Computed values

When Pb₇Se₃Te₄ (R3m, #160) is calculated with r2SCAN meta-GGA, the unit cell volume (hexagonal axes) is 1364 Å³, the number of atoms in the cell is 42 and the volume per atom is 32.47 Å³.
We ran HSE06 hybrid DFT on In₂BiSe (C2/m, #12) and found that its unit cell volume is 222.4 Å³ and its number of atoms in the cell is 8.
We ran r2SCAN meta-GGA on CaZn₂Cl₆ (P3̄1m, #162) and found that its unit cell volume is 205.8 Å³, its number of atoms in the cell is 9 and its volume per atom is 22.87 Å³.
When BaSrHfSnO₆ (P4/n, #85) is calculated with SevenNet-l3i5 (machine-learned potential), the unit cell volume is 286.5 Å³ and the number of formula units Z is 2.
We ran DFT-LDA on Cd₂SiGePSbAs₂ (P1, #1) and found that its unit cell volume is 194.8 Å³ and its number of formula units Z is 1.
We ran DFT (PBE) on K₄ZnSb₂ (R3̄m, #166) and found that its unit cell volume (hexagonal axes, 21 atoms) is 921.3 Å³.
We ran r2SCAN+U on MnAsO₄ (P2₁/c, #14) and found that its unit cell volume is 289.0 Å³, its number of atoms in the cell is 24 and its volume per atom is 12.04 Å³.
When Th₂NAsO (P3m1, #156) is calculated with DFT (PBEsol), the unit cell volume is 96.82 Å³, the number of formula units Z is 1 and the volume per atom is 19.36 Å³.